Q: What does r²SCAN give for YMn3Ga2 in P6/mmm?
A: The magnetic moment per atom is 0.00 μB per atom.

Q: What does r²SCAN give for wurtzite BP (T/K = 600)?
A: The percentage ratio of third-order to harmonic forces under classical thermal sampling is 14, the Γ_4ph as a percentage of Γ_total for heat-carrying phonons is 5 and the percentage contribution of tunneling to thermal conductivity is 0.00.